{"formula": "Rb4Ce3PuSe8", "sg": "R-3m, rhombohedral", "xc": "r2SCAN+rVV10", "magnetic moment [μB per formula unit]": 6.00}
{"formula": "Na2CaNb4O8", "sg": "P-62m, hexagonal", "xc": "HSE06", "magnetic moment [μB per formula unit]": 0.00}